Computed values

CaTi(SO₄)₃ (R3c) by r2SCAN → isochoric molar heat capacity at 50 K 53 J/(mol K), isochoric molar heat capacity at 100 K 122 J/(mol K), isochoric molar heat capacity at 200 K 212 J/(mol K), isochoric molar heat capacity at 298 K 272 J/(mol K), isochoric molar heat capacity at 600 K 360 J/(mol K), isochoric molar heat capacity at 1000 K 398 J/(mol K)